DFT results

AlCeBa2S5 [Cmc21] was studied in r2SCAN+rVV10, where its effective electron mass in the a direction equals 0.42 m_0, its m_e* along c equals 0.55 m_0 and its effective electron mass in the b direction equals 1.3 m_0.
CsTa3O12Se2 [P-3m1] was studied in DFT (r2SCAN), where its conduction-band effective mass parallel to the ab plane equals 0.80 m_0.
NpBr4Cl2 [P-1] was studied in r2SCAN+rVV10, where its m_e* at 13° from b equals 5.9 m_0 and its m_e* (16° from [100]) equals 15 m_0.
Mg2Ga2S5 [P-3m1] was studied in r2SCAN+rVV10, where its conduction-band effective mass parallel to the ab plane equals 0.20 m_0 and its m_e* along c equals 0.48 m_0.
Within r2SCAN+U, Ca2MnO3 [I4/mmm] is found to have a conduction-band effective mass parallel to the ab plane of 0.41 m_0 and a m_e* along c of 0.44 m_0.
FrZnCmSe3 [Cmcm] was studied in r2SCAN+rVV10, where its effective electron mass in the a direction equals 0.31 m_0, its m_e* along c equals 0.47 m_0 and its effective electron mass in the b direction equals 0.78 m_0.
Within r2SCAN+U, PtCoTeO6 [P42nm] is found to have a conduction-band effective mass parallel to the ab plane of 0.54 m_0 and a m_e* along c of 0.77 m_0.
Mn2InTaO6 [R3] was studied in r2SCAN+U, where its conduction-band effective mass parallel to the ab plane equals 0.39 m_0 and its m_e* along c equals 0.68 m_0.
Within DFT (r2SCAN), Sr2InRhO5 [Cmc21] is found to have an effective electron mass in the b direction of 0.43 m_0, an effective electron mass in the a direction of 1.1 m_0 and a m_e* along c of 1.1 m_0.
Within r2SCAN+U, Ag2MnB2O6 [R-3] is found to have a conduction-band effective mass parallel to the ab plane of 4.5 m_0.
Within DFT (r2SCAN), Ru2HgRbO8 [C2/m] is found to have an effective electron mass in the b direction of 2.2 m_0, a conduction-band effective mass at 12° from the c axis of 20 m_0 and a m_n* at 12° to the bc-plane normal of 40 m_0.
sodium tetratungstate [C2/m] was studied in DFT (r2SCAN), where its effective electron mass in the b direction equals 0.31 m_0 and its m_e* along c equals 1.6 m_0.